Computed values

| Crystal | Space group | Case | Theory | Remark | Result |
|---|---|---|---|---|---|
| amorphous Si46Te31S23 | - | - | r²SCAN+rVV10 | a learned potential made the glass | material density 3.40 g cm⁻³ |
| SrFe2(P2O7)2 | P-1 | (001)-oriented surface, outermost layer half a layer of SrFe, subsurface O | r²SCAN+U | - | outward relaxation of surface Sr atoms relative to the slab center -0.17 Å; outward relaxation of surface Fe atoms relative to the slab center -1.39 Å |
| Ta6VFe5 | Cmmm | - | r2SCAN meta-GGA | - | calculated band-gap energy 0.0 eV |
| wurtzite BN | - | O substitutional on N, under the most favorable growth conditions for the defect | r²SCAN with HSE06 band edges | - | E_form (E_F at midgap) 1.91 eV |
| P63/mmc Be(0001) on Fm-3m TaN(100) | - | - | r²SCAN+rVV10 | - | interface separation energy 2.43 J m⁻²; shortest distance across the interface 1.80 Å; contact potential difference Φ(Be) − Φ(TaN) 2.25 eV |
| ErHg | Pm-3m | - | r2SCAN meta-GGA | - | density of states at the Fermi energy including spin-orbit interaction 0.62 per eV per atom |
| AcPtGeO6 | P312 | - | r2SCAN meta-GGA | - | N_5d(E_F) of Pt in states/(eV·Pt atom) 0.79; N_6d(E_F) of Ac in states/(eV·Ac atom) 0.030; N_5f(E_F) of Ac in states/(eV·Ac atom) 0.026; N_4s(E_F) of Ge in states/(eV·Ge atom) 0.005; N_4p(E_F) of Ge in states/(eV·Ge atom) 0.015; N_2p(E_F) of O in states/(eV·O atom) 0.21 |
| hexagonal Ga2S3 | P61 | - | r2SCAN meta-GGA | signs depend on the cell's orientation | linear electro-optic coefficient r33 4.16 pm/V; linear electro-optic coefficient r13 -1.98 pm/V; linear electro-optic coefficient r51 -1.26 pm/V; linear electro-optic coefficient r41 0.19 pm/V |